DFT results

At the r2SCAN+rVV10 level, AmSb (#225) (remark: metallic, and in good metals electrons carry most of the heat) shows a bulk over shear modulus of 2.06, a longitudinal sound speed of 2.93 km/s, a transverse sound speed of 1.59 km/s, a mean sound speed of 1.78 km/s, a Debye temperature of 167 K and a minimum lattice thermal conductivity of 0.34 W/(m K).

At the DFT-r2SCAN level, Ca3Zr2NbN6 (#12) (remark: metallic, and in good metals electrons carry most of the heat) shows a bulk over shear modulus of 1.32, a longitudinal sound speed of 8.48 km/s, a transverse sound speed of 5.20 km/s, a mean sound speed of 5.74 km/s, a Debye temperature of 730 K and a minimum lattice thermal conductivity of 1.9 W/(m K).

At the DFT-r2SCAN level, PdCu2Ag (#123) (remark: metallic, and in good metals electrons carry most of the heat) shows a bulk over shear modulus of 3.32, a longitudinal sound speed of 4.51 km/s, a transverse sound speed of 2.09 km/s, a mean sound speed of 2.36 km/s, a Debye temperature of 293 K and a minimum lattice thermal conductivity of 0.84 W/(m K).

According to DFT-r2SCAN, NbCrFe (#74) (remark: metallic, and in good metals electrons carry most of the heat) has a bulk over shear modulus of 2.38, a longitudinal sound speed of 6.03 km/s, a transverse sound speed of 3.13 km/s, a mean sound speed of 3.50 km/s, a Debye temperature of 436 K and a minimum lattice thermal conductivity of 1.2 W/(m K).

According to DFT-r2SCAN, La4PNS2 (#10) (remark: metallic, and in good metals electrons carry most of the heat) has a bulk over shear modulus of 1.81, a longitudinal sound speed of 5.21 km/s, a transverse sound speed of 2.94 km/s, a mean sound speed of 3.27 km/s, a Debye temperature of 336 K and a minimum lattice thermal conductivity of 0.73 W/(m K).

At the DFT-r2SCAN level, Sb2O(SO4)(TeO3) (#2) shows a bulk over shear modulus of 2.10, a longitudinal sound speed of 3.65 km/s, a transverse sound speed of 1.97 km/s, a mean sound speed of 2.20 km/s, a Debye temperature of 263 K and a minimum lattice thermal conductivity of 0.68 W/(m K).

At the DFT-r2SCAN level, V6AuSn (#200) (remark: metallic, and in good metals electrons carry most of the heat) shows a bulk over shear modulus of 1.83, a longitudinal sound speed of 5.19 km/s, a transverse sound speed of 2.92 km/s, a mean sound speed of 3.24 km/s, a Debye temperature of 390 K and a minimum lattice thermal conductivity of 1.0 W/(m K).

At the r2SCAN+U level, MgVO3 (#63) shows a bulk over shear modulus of 3.26, a longitudinal sound speed of 7.56 km/s, a transverse sound speed of 3.53 km/s, a mean sound speed of 3.97 km/s, a Debye temperature of 492 K and a minimum lattice thermal conductivity of 1.4 W/(m K).